Simulation summary

| compound | space group | method | cell volume (hexagonal axes, 12 atoms) [Å³] |
|---|---|---|---|
| rhombohedral KGdO2 | R-3m, No. 166 | MS-PBEl | 205.1 |